Computed values

- CaTa2O6 (P42/mnm), (201) surface: r²SCAN surface energy 1.04 J/m²
- SnGeO3 (R-3), (0001) surface, ending in Sn over 3 O: r²SCAN+rVV10 surface energy 0.14 J/m²
- Mg2Ir3Zn6 (C2/m), (001) facet, t_film = 9.5 Å: r²SCAN surface energy 1.49 J/m²
- U2PdGa3 (P63/mmc), (11-20) facet: r²SCAN surface energy 1.41 J/m²
- SrAl2Sb2O7 (R-3), (0001) facet: r²SCAN surface energy 0.75 J/m²
- Lu2Fe9Ga (P-6m2), (20-21) facet: r²SCAN surface energy 1.99 J/m²
- tristrontium silicate (P4/ncc), (100) facet: r²SCAN surface energy 1.03 J/m²
- TiTe3 (P21/m), (10-3) surface: optB86b-vdW (remark: perhaps lowered by a distortion) surface energy 0.31 J/m²
- La5Sn3 (I4/mcm), (100) facet, La termination above Sn: r²SCAN surface energy 0.87 J/m²
- Ba4GaAl5MoO16 (I-4m2), (112) facet: GGA-PBEsol surface energy 1.01 J/m²
- Li3FeSi2O7 (P21), (10-1) facet: r²SCAN surface energy 0.71 J/m²
- Ni2In2Al (P-3m1), (11-20) surface, no spin: GGA-PBEsol surface energy 1.37 J/m²
- TiMoB4 (Immm), (102) facet: r²SCAN surface energy 2.20 J/m²
- UCo (I213), (100) facet, spin polarisation off: r²SCAN surface energy 2.41 J/m²
- TaMn (Pm-3m), (110) facet, t_film = 6.4 Å: r²SCAN+SOC surface energy 2.87 J/m²
- NbNOF6 (I213), (111) surface: r²SCAN+rVV10 surface energy 0.22 J/m²
- BaLaCuS3 (P21/m), (010) facet, t_film = 8.1 Å: AM05 (remark: doubtful: it includes the strain energy of another functional's geometry) surface energy 0.71 J/m²
- corundum-type vanadium(III) oxide, (0001) facet, V termination above 3 O: r²SCAN surface energy 1.57 J/m²
- Zn2SiO4 (I-42d), (110) surface, ending in O over O and Zn: r²SCAN surface energy 1.11 J/m²
- ZnTaMo3O8 (P21), (001) surface: r²SCAN+U surface energy 1.23 J/m²
- V3Ru4Zn (R-3m), (11-20) facet, t_film = 8.4 Å: HSE (remark: doubtful: it includes the strain energy of another functional's geometry) surface energy 2.75 J/m²
- MnFe2Co3 (P4/mmm), (102) facet: r²SCAN surface energy 2.79 J/m²
- CuSb (P63/mmc), (10-10) facet: r²SCAN surface energy 0.44 J/m²
- holmium oxyfluoride (Pnma), (001) facet: r²SCAN surface energy 1.14 J/m²